First-principles data

formula & space group & method & result \\
\hline
Cs2VAs2 & Ibam & r2SCAN+rVV10 & distance to the next valence band of its spin 0.10 eV \\
dicesium plutonium hexachloride & Fm-3m & r2SCAN+U & site moments (Pu) 3.86 μB \\